tetragonal NbPd8 (I4/mmm) | r2SCAN meta-GGA | intraband plasma frequency Ω_p 4.8 eV | ⟨v_F²⟩^(1/2) 0.46 ×10⁶ m/s | logarithmic average phonon frequency ω_log 14 meV | λ-weighted rms phonon frequency √⟨ω²⟩ 16 meV | λ⟨(ħω)²⟩ 45 meV² | phonon energy at 50% of the integrated e-ph coupling strength λ 15 meV
orthorhombic ErH2K3O10Si3 (Pnma), missing H atom (VH) | r2SCAN with HSE06 band edges | zero-phonon line (ZPL) for electron capture at q = 0 4.59 eV | reorganization energy for electron capture by the q = 0 defect 1.69 eV | mean phonon energy of the q → q − 1 electron-capture transition with q = 0 73 meV | peak emission energy E_em for electron capture at charge 0 (if radiative) 2.90 eV | PL FWHM (300 K, electron capture, initial charge 0) 0.88 eV